r²SCAN predicts that the (010) surface of Rb2Ag5Au5 [Pmmm] (another cut) has a surface energy of 0.7 J/m².